The (112) surface of NbMoMn4InSn (P4/mmm) was studied in r2SCAN, where its surface energy equals 1.4 J/m2.
Ca4SiBi (No. 15) was studied in r2SCAN, where its Curie Weiss temperature equals 14 K.
Within HSE06, a (1 0 1)-oriented surface of Sr2MgN2 (strontium magnesium nitride) (No. 72) (Sr-terminated, with N beneath, from the bulk band edges) is found to have a surface electron affinity of 0.6 eV.
Pb7S5Se2 (No. 166) was studied in SevenNet-l3i5 (machine-learned potential) (remark: without LO-TO splitting), where its highest zone-center phonon equals 227 cm-1.
Within r2SCAN+rVV10, C14H10Br2Cu2N4 (No. 15) is found to have an energy above hull of 246 meV/atom, a cohesive energy of 5.07 eV/atom and a density of 2.28 g/cm³.
ScMgIr4 (F-43m) was studied in r2SCAN, where its elastic constant (C11) equals 299 GPa, its elastic constant (C12) equals 186 GPa and its elastic constant (C44) equals 112 GPa.
ScIn3 on CdZnTe2(110) was studied in r2SCAN with HSE06 band edges (remark: this method failed its lab check), where its electron barrier equals 0.57 eV and its hole barrier equals 0.91 eV.
Li4P4O8N4H4·4H2O (No. 2) was studied in r2SCAN+SOC, where its valence spin splitting equals 0.00 meV, its valence spin splitting coefficient α equals 0.00 eV Å, its conduction spin splitting equals 0.00 meV and its conduction spin splitting coefficient α equals 0.00 eV Å.
Within DD-RSH-CAM, N on S's site in CuZn2GaS4 (I-42m) (remark: further charges may be stable) is found to have a transition level above valence band (0/-1) of 1.87 eV and a transition level below conduction band (0/-1) of 1.49 eV.
LiSrScBr6 (lithium strontium scandium bromide) (No. 163) was studied in r2SCAN+rVV10 shifted to the HSE06 gap, where its onset of direct absorption at 1 per μm equals 4.64 eV, its computed onset above band gap equals 0.05 eV, its onset of direct absorption at 10 per μm equals 4.69 eV, its direct absorption at 589 nm equals 0.00 per μm and its efficiency of an ideal solar cell 0.5 μm thick by direct absorption equals 0.0 %.
the Ca-Sn compound CaSn (No. 139) was studied in r2SCAN, where its absorption of a small sphere in water (400 to 700 nm) equals 19 μm²/μm³ and its absorption of a small sphere in water (700 to 1350 nm) equals 5.4 μm²/μm³.
CaAuScSe3 (calcium gold scandium selenide) (No. 11) was studied in HSE06+SOC, where its undoped Seebeck coefficient (best conducting, 300 K) equals 54 μV/K, its undoped Seebeck coefficient (best conducting, 600 K) equals 68 μV/K, its undoped Seebeck coefficient (best conducting, 900 K) equals 76 μV/K, its undoped Seebeck coefficient (second, 300 K) equals -192 μV/K, its undoped Seebeck coefficient (second, 600 K) equals -141 μV/K and its undoped Seebeck coefficient (second, 900 K) equals -126 μV/K.